Calculations on Zr2Ni2InBi (I-42d) with r²SCAN yield a specific heat cv at 298 K of 0.227 J/g·K.
Calculations on As2K4Zn (R-3m) with r2SCAN+rVV10 yield a specific heat cv at 298 K of 0.456 J/g·K.
With r2SCAN+U, we obtain for MgMnSiO4 (Pnma) a specific heat cv at 298 K of 0.710 J/g·K.
With r²SCAN, we obtain for AlCuSTe (Cc) a specific heat cv at 298 K of 0.362 J/g·K.